the study of a defect in DD-RSH-CAM (with r2SCAN+rVV10's lattice and size correction) predicts that interstitial Cl in beta-GaS (P63/mmc) has a donor level below the CBM (DD-RSH-CAM) of 1.00 eV, an acceptor charge transition level (CTL) of the defect above E$_{V}$ in DD-RSH-CAM of 2.69 eV and a DD-RSH-CAM energy separation between the deepest defect level and the nearer of the VBM and CBM of 1.00 eV.
the study of a defect in DD-RSH-CAM (with r2SCAN+rVV10's lattice and size correction) gives a K interstitial in S$_{8}$O (cyclooctasulfur monoxide) (Pca2$_{1}$) a donor level below the CBM (DD-RSH-CAM) of 1.36 eV, an acceptor charge transition level (CTL) of the defect above E$_{V}$ in DD-RSH-CAM of 3.26 eV and a DD-RSH-CAM energy separation between the deepest defect level and the nearer of the VBM and CBM of 1.36 eV.
a hydrogen-like model (on r2SCAN's band mass) gives an Ag interstitial in wurtzite zinc(II) oxide (remark: a hydrogen-like estimate) a donor level below the CBM (DD-RSH-CAM) of 0.03 eV.